First-principles data

Q: What does r2SCAN give for Cu4ZrS4 [I-42m, No. 121]?
A: The volume of the conventional unit cell is 330.3 Å³, the number of atoms in the cell is 18 and the volume per atom is 18.35 Å³.

Task: estimate the vdW-DF-cx result for KSbTeSe [P21/c].
Answer: cell volume V 527.7 Å³ and number of formula units Z 4

Q: What does r²SCAN+rVV10 give for PbV2O6 [C2/m, No. 12]?
A: The volume of the conventional unit cell (18 atoms) is 219.6 Å³.

Task: estimate the r2SCAN result for CaMg3La2Ir4 [C222, No. 21].
Answer: cell volume V (20 atoms) 432.1 Å³

Q: What does r²SCAN+rVV10 give for CuHg2S2I [Cmc21]?
A: The unit-cell volume (Z = 4) is 622.1 Å³.

Task: estimate the GFN1-xTB (tight binding) result for Al4PAs2Sb [I-42m, No. 121].
Answer: unit cell volume 356.5 Å³, number of formula units Z 2 and volume per atom 22.28 Å³

Q: What does r2SCAN give for WC-type CrC [P-6m2, No. 187]?
A: The unit-cell volume is 16.36 Å³ and the number of formula units Z is 1.

Q: What does PET-OMat-S (machine-learned potential) give for CaCuB [P-6m2, No. 187]?
A: The cell volume V is 48.26 Å³ and the number of formula units Z is 1.

Q: What does PBEsol give for Mg5S4Se [R3m]?
A: The cell volume V (hexagonal axes, 30 atoms) is 696.3 Å³ and the volume per atom is 23.21 Å³.

Q: What does MACE-MPA-0 (machine-learned potential) give for TaRuCoAl [P4mm, No. 99]?
A: The unit cell volume (4 atoms) is 55.97 Å³.

Q: What does r²SCAN+rVV10 give for WPt2SSe5 [P3m1]?
A: The volume of the unit cell (9 atoms) is 191.7 Å³ and the volume per atom is 21.31 Å³.

Task: estimate the HSE06+D3 result for Kr [Fm-3m, No. 225].
Answer: unit cell volume (4 atoms) 223.7 Å³ and volume per atom 55.93 Å³

Task: estimate the PET-OMat-S (machine-learned potential) result for Ti4NiAg [P4/mmm, No. 123].
Answer: unit cell volume 96.06 Å³ and number of atoms in the cell 6

Q: What does PET-MAD-S 1.6 (machine-learned potential) give for Ti3C2 [C2/m, No. 12]?
A: The volume of the conventional unit cell is 244.9 Å³ and the number of formula units Z is 4.

Task: estimate the optB88-vdW result for CdGa2SiO6 [R3, No. 146].
Answer: volume of the conventional unit cell (hexagonal axes, 30 atoms) 313.2 Å³ and volume per atom 10.44 Å³

Task: estimate the r2SCAN result for NaLaHf2O6 [Cmmm, No. 65].
Answer: unit cell volume 267.8 Å³, number of atoms in the cell 20 and volume per atom 13.39 Å³

Task: estimate the PBEsol result for In2Al3P4Sb [R3m].
Answer: conventional cell volume (hexagonal axes, 30 atoms) 720.2 Å³ and volume per atom 24.01 Å³

Q: What does PET-OMAD-S (machine-learned potential) give for Cs2RbTlCl4 [I4/mmm, No. 139]?
A: The cell volume V (Z = 2) is 596.4 Å³.

Q: What does HSE06 give for MnCo [Pmma, No. 51]?
A: The volume of the unit cell (4 atoms) is 39.39 Å³ and the volume per atom is 9.848 Å³.

Task: estimate the r²SCAN+rVV10 result for AuTl2Br [I4/mcm, No. 140].
Answer: unit cell volume (Z = 4) 439.4 Å³

Task: estimate the r²SCAN+U result for ScCr2F7 [C2/m, No. 12].
Answer: unit cell volume (40 atoms) 554.4 Å³

Q: What does r2SCAN give for corderoite (Hg3S2Cl2)?
A: The volume of the conventional unit cell is 741.4 Å³ and the number of atoms in the cell is 28.

Q: What does CHGNet 0.3.0 (machine-learned potential) give for thortveitite-type Mg2As2O7 [C2/m]?
A: The volume of the conventional unit cell is 271.2 Å³ and the number of atoms in the cell is 22.

Task: estimate the PET-MAD-S 1.6 (machine-learned potential) result for CaNbP [P4/nmm, No. 129].
Answer: conventional cell volume 118.9 Å³ and number of formula units Z 2